Calculated properties

r²SCAN predicts that orthorhombic Fe4 Ge2 Si2 Zr3 (space group Immm) has an energy above hull of 10 meV/atom, a cohesive energy of 5.38 eV/atom, a states at Fermi level of 0.51 per eV per atom, an unenhanced Sommerfeld coefficient of 13.2 mJ/(mol K²) and a density of 6.96 g/cm³.
r²SCAN gives hexagonal LaYNi<sub>4</sub>Ga<sub>2</sub> intermetallic (space group P-6m2) an energy above hull of 26 meV/atom, a cohesive energy of 4.56 eV/atom, a states at Fermi level of 0.58 per eV per atom, an unenhanced Sommerfeld coefficient of 11.04 mJ/(mol K²) and a density of 7.23 g/cm³.
r²SCAN predicts that orthorhombic silver gallium sulfide (Ag<sub>2</sub>GaS<sub>3</sub>) (space group Imm2) has an energy above hull of 75 meV/atom, a cohesive energy of 3.29 eV/atom, a states at Fermi level of 0.48 per eV per atom, an unenhanced Sommerfeld coefficient of 6.84 mJ/(mol K²) and a density of 4.83 g/cm³.
r²SCAN+rVV10 predicts that cubic sodium tin chloride (Na<sub>3</sub>Sn<sub>4</sub>Cl<sub>12</sub>) (space group Im-3) has an energy above hull of 105 meV/atom, a cohesive energy of 3.16 eV/atom, a states at Fermi level of 0.16 per eV per atom, an unenhanced Sommerfeld coefficient of 7.4 mJ/(mol K²), a density of 2.89 g/cm³ and a formation energy with spin-orbit coupling of -1.411 eV/atom.
r²SCAN predicts that Ti3Cu3C (space group Fd-3m) has an energy above hull of 14 meV/atom, a cohesive energy of 5.16 eV/atom, a states at Fermi level of 0.76 per eV per atom, an unenhanced Sommerfeld coefficient of 12.53 mJ/(mol K²) and a density of 6.48 g/cm³.
r²SCAN+rVV10 predicts that BaBi (space group P63/mmc) has an energy above hull of 31 meV/atom, a cohesive energy of 3.46 eV/atom, a states at Fermi level of 0.36 per eV per atom, an unenhanced Sommerfeld coefficient of 1.70 mJ/(mol K²), a density of 6.45 g/cm³ and a formation energy with spin-orbit coupling of -1.077 eV/atom.
r²SCAN gives monoclinic titanium tantalum nitride (Ti<sub>5</sub>TaN<sub>6</sub>) (space group C2/m) an energy above hull of 39 meV/atom, a cohesive energy of 6.82 eV/atom, a states at Fermi level of 0.43 per eV per atom, an unenhanced Sommerfeld coefficient of 12.1 mJ/(mol K²), a density of 7.20 g/cm³ and a formation energy with spin-orbit coupling of -1.805 eV/atom.
r²SCAN gives monoclinic lanthanum palladium silicide (La<sub>3</sub>Pd<sub>3</sub>Si) (space group C2/m) an energy above hull of 59 meV/atom, a cohesive energy of 4.96 eV/atom, a states at Fermi level of 0.67 per eV per atom, an unenhanced Sommerfeld coefficient of 10.99 mJ/(mol K²) and a density of 7.51 g/cm³.
r²SCAN gives rhombohedral NbCo intermetallic (space group R-3m) an energy above hull of 53 meV/atom, a cohesive energy of 5.65 eV/atom, a states at Fermi level of 0.88 per eV per atom, an unenhanced Sommerfeld coefficient of 4.16 mJ/(mol K²) and a density of 8.94 g/cm³.
r²SCAN predicts that rhombohedral palladium selenide (Pd<sub>2</sub>Se<sub>3</sub>) (space group R-3c) has an energy above hull of 56 meV/atom, a cohesive energy of 3.45 eV/atom, a states at Fermi level of 0.46 per eV per atom, an unenhanced Sommerfeld coefficient of 5.40 mJ/(mol K²) and a density of 7.31 g/cm³.
r²SCAN+rVV10 gives rhombohedral barium silver bromide (Ba<sub>2</sub>Ag<sub>2</sub>Br) (space group R-3m) an energy above hull of 12 meV/atom, a cohesive energy of 3.38 eV/atom, a states at Fermi level of 0.70 per eV per atom, an unenhanced Sommerfeld coefficient of 8.30 mJ/(mol K²) and a density of 5.62 g/cm³.
r²SCAN gives tetragonal Hf<sub>2</sub>Pd<sub>9</sub>Ag intermetallic (space group P4/mmm) an energy above hull of 4 meV/atom, a cohesive energy of 5.00 eV/atom, a states at Fermi level of 0.39 per eV per atom, an unenhanced Sommerfeld coefficient of 11.0 mJ/(mol K²), a density of 12.52 g/cm³ and a formation energy with spin-orbit coupling of -0.626 eV/atom.
r²SCAN predicts that MgAu5Zn (space group P4/mmm) has an energy above hull of 58 meV/atom, a cohesive energy of 3.15 eV/atom, a states at Fermi level of 0.32 per eV per atom, an unenhanced Sommerfeld coefficient of 5.18 mJ/(mol K²), a density of 14.33 g/cm³ and a formation energy with spin-orbit coupling of -0.254 eV/atom.
r²SCAN predicts that tetragonal MoPd<sub>2</sub>Pt intermetallic (space group I4/mmm) has an energy above hull of 75 meV/atom, a cohesive energy of 5.01 eV/atom, a states at Fermi level of 0.60 per eV per atom, an unenhanced Sommerfeld coefficient of 5.60 mJ/(mol K²), a density of 14.01 g/cm³ and a formation energy with spin-orbit coupling of -0.131 eV/atom.
r²SCAN predicts that rhombohedral BaLaPt<sub>2</sub> intermetallic (space group R-3m) has an energy above hull of 63 meV/atom, a cohesive energy of 5.35 eV/atom, a states at Fermi level of 0.52 per eV per atom, an unenhanced Sommerfeld coefficient of 4.84 mJ/(mol K²), a density of 9.34 g/cm³ and a formation energy with spin-orbit coupling of -0.940 eV/atom.
r²SCAN+rVV10 predicts that Ac2SI2 (space group R-3m) has an energy above hull of 0.0 meV/atom, a cohesive energy of 4.67 eV/atom, a states at Fermi level of 0.26 per eV per atom, an unenhanced Sommerfeld coefficient of 3.05 mJ/(mol K²), a density of 6.63 g/cm³ and a formation energy with spin-orbit coupling of -1.917 eV/atom.
r²SCAN predicts that orthorhombic copper zinc germanide (Cu<sub>5</sub>ZnGe) (space group Cmmm) has an energy above hull of 98 meV/atom, a cohesive energy of 3.49 eV/atom, a states at Fermi level of 0.27 per eV per atom, an unenhanced Sommerfeld coefficient of 4.41 mJ/(mol K²) and a density of 8.18 g/cm³.
r²SCAN predicts that hexagonal YMgAl intermetallic (space group P6<sub>3</sub>/mmc) has an energy above hull of 45 meV/atom, a cohesive energy of 3.46 eV/atom, a states at Fermi level of 0.26 per eV per atom, an unenhanced Sommerfeld coefficient of 1.80 mJ/(mol K²) and a density of 3.38 g/cm³.
r²SCAN predicts that cubic manganese rhodium sulfide (MnRh<sub>3</sub>S<sub>4</sub>) (space group P-43m) has an energy above hull of 284 meV/atom, a cohesive energy of 4.35 eV/atom, a states at Fermi level of 0.73 per eV per atom, an unenhanced Sommerfeld coefficient of 13.76 mJ/(mol K²) and a density of 5.23 g/cm³.
r²SCAN predicts that tetragonal lanthanum ytterbium silicide (La<sub>2</sub>YbSi<sub>2</sub>) (space group P4/mbm) has an energy above hull of 0.0 meV/atom, a cohesive energy of 4.62 eV/atom, a states at Fermi level of 0.56 per eV per atom, an unenhanced Sommerfeld coefficient of 6.55 mJ/(mol K²), a density of 6.20 g/cm³ and a formation energy with spin-orbit coupling of -0.780 eV/atom.
r²SCAN predicts that orthorhombic Hf<sub>3</sub>Fe<sub>2</sub>Ga<sub>6</sub> intermetallic (space group Pmmn) has an energy above hull of 1 meV/atom, a cohesive energy of 4.57 eV/atom, a states at Fermi level of 0.35 per eV per atom, an unenhanced Sommerfeld coefficient of 9.2 mJ/(mol K²), a density of 10.06 g/cm³ and a formation energy with spin-orbit coupling of -0.436 eV/atom.
r²SCAN gives Cu3GeO4 (space group Cm) an energy above hull of 122 meV/atom, a cohesive energy of 4.31 eV/atom, a states at Fermi level of 0.36 per eV per atom, an unenhanced Sommerfeld coefficient of 6.72 mJ/(mol K²) and a density of 5.83 g/cm³.
r²SCAN gives HfNi15Zn4 (space group P4/mmm) an energy above hull of 23 meV/atom, a cohesive energy of 4.28 eV/atom, a states at Fermi level of 0.61 per eV per atom, an unenhanced Sommerfeld coefficient of 28.6 mJ/(mol K²), a density of 9.66 g/cm³ and a formation energy with spin-orbit coupling of -0.179 eV/atom.
r²SCAN gives monoclinic LaNi<sub>2</sub>Sn<sub>2</sub> intermetallic (space group P2<sub>1</sub>/m) an energy above hull of 0.0 meV/atom, a cohesive energy of 4.53 eV/atom, a states at Fermi level of 0.61 per eV per atom, an unenhanced Sommerfeld coefficient of 7.25 mJ/(mol K²), a density of 8.08 g/cm³ and a formation energy with spin-orbit coupling of -0.578 eV/atom.